DFT results

P-3m1 PtSe2(0001)/R-3m Bi2GeTe4(0001)
functional: r2SCAN+rVV10
remark: this method failed a lab check: work of separation
work of separation per unit area: 0.27 J m⁻²

CeAgH2Br8 (P-1)
functional: r2SCAN+rVV10
n-type DOS effective mass: 7.4 m₀
effective conduction band density of states (300 K): 5e+20 per cm³
ΔE to next CB (same spin): 0.58 eV
mh: 2.8 m₀
DOS effective mass m*_DOS (holes): 5.0 m₀
effective density of states in the valence band at 300 K: 2.8e+20 per cm³